Ti4GaAlN2 (No. 187) / isotropic Eliashberg theory in r²SCAN / r2SCAN superconducting transition temperature from isotropic Eliashberg theory 0.0 K
Sc2RuIr (Fm-3m) / isotropic Eliashberg theory in r²SCAN / r2SCAN superconducting transition temperature from isotropic Eliashberg theory 0.0 K
Li5InB4 (P2/m) / isotropic Eliashberg theory in r²SCAN / r2SCAN superconducting transition temperature from isotropic Eliashberg theory 2.7 K
Y2RuH6 (No. 225) / isotropic Eliashberg theory in r²SCAN / r2SCAN superconducting transition temperature from isotropic Eliashberg theory 1.6 K